{"compound": "Y4Fe3IrSi4", "space_group": "P-4m2, tetragonal", "method": "r2SCAN", "volume per atom [Å^3/atom]": 18}
{"compound": "YScHfSe5", "space_group": "P2/c, monoclinic", "method": "r²SCAN+rVV10", "volume per atom [Å^3/atom]": 26}
{"compound": "C35H24Cu2N2O14", "space_group": "P-1, triclinic", "method": "r²SCAN+rVV10", "volume per atom [Å^3/atom]": 11}
{"compound": "Mg2Pb2SnSe5", "space_group": "I4/mmm", "method": "PET-OMAD-S (machine-learned potential)", "volume per atom [Å^3/atom]": 25}
{"compound": "Cu2GaAlSe4", "space_group": "Fmm2", "method": "r2SCAN", "volume per atom [Å^3/atom]": 22}
{"compound": "Al2AmS4", "space_group": "Cccm, orthorhombic", "method": "r2SCAN", "volume per atom [Å^3/atom]": 23}
{"compound": "CdHgS2", "space_group": "I-42d, tetragonal", "system": "(100) plane strained biaxially by +1%", "method": "PBEsol", "volume per atom [Å^3/atom]": 25}
{"compound": "Hg8S6TeSe", "space_group": "Pm", "method": "MACE-MPA-0 (machine-learned potential)", "volume per atom [Å^3/atom]": 29}